DFT results

Calculations on YAg4 (I4/m, No. 87) with r²SCAN yield an imaginary part of the interband dielectric function at 3 eV of 8.7 and an imaginary part of the interband dielectric function at 5 eV of 6.0.